compound, space group, functional, result
PdMoHf6, #139, DFT (r2SCAN), interband ε2 (3 eV) 15; interband ε2 (5 eV) 9.4
C11H10BrF3N2O3S, #2, r2SCAN+rVV10, mean Bader basin volume (F) 15.7 Å³